PBEsol predicts that Ti₆CrSb₂ [Amm2, orthorhombic] has a volume of 17 Å3/atom. SevenNet-0 (machine-learned potential) gives Cu₃AuSb₈ [C2/m, monoclinic] (remark: doubtful: it relaxed to a cell whose proportions differ from the given one's by over 8%) a volume of 24 Å3/atom.